Task: estimate the r²SCAN result for CrVP in Ima2, No. 46.
Answer: unit cell volume 428.0 Å³ and number of atoms in the cell 36

Q: What does r²SCAN give for Co₆PtFe₂ in C2/m, No. 12?
A: The unit cell volume (18 atoms) is 209.5 Å³ and the volume per atom is 11.64 Å³.

Q: What does r²SCAN give for In₂Ni in Fm3̄m, No. 225?
A: The unit cell volume is 234.3 Å³ and the number of formula units Z is 4.

Q: What does GGA-PBEsol give for Ti₃ZrB₂ in P1̄, No. 2?
A: The unit cell volume is 163.4 Å³ and the number of atoms in the cell is 12.

Task: estimate the optPBE-vdW result for COTe in R3m.
Answer: cell volume V (hexagonal axes, Z = 3) 257.0 Å³

Q: What does DFT-LDA give for AgNCO in P21/m?
A: The cell volume V is 106.4 Å³, the number of formula units Z is 2 and the volume per atom is 13.30 Å³.

Task: estimate the PET-OMat-S (machine-learned potential) result for Pb2Ge2Se3Te3 in Cm.
Answer: cell volume V 582.5 Å³ and number of formula units Z 2

Q: What does HSE give for CuLaTe₂ in P4̄2₁m, No. 113?
A: The unit cell volume is 261.0 Å³ and the number of formula units Z is 2.

Task: estimate the r²SCAN result for Sr₄S₃O in C2/m, No. 12.
Answer: unit-cell volume (Z = 2) 397.5 Å³

Q: What does GGA-PBEsol give for GaInPSb in R3m, No. 160?
A: The cell volume (hexagonal axes) is 322.9 Å³, the number of formula units Z is 3 and the volume per atom is 26.91 Å³.

Task: estimate the r2SCAN+rVV10 result for CsScBr3 in P63/mmc.
Answer: unit cell volume 321.8 Å³ and number of formula units Z 2

Q: What does HSE give for CsB3O5 in P212121?
A: The unit cell volume is 505.4 Å³, the number of formula units Z is 4 and the volume per atom is 14.04 Å³.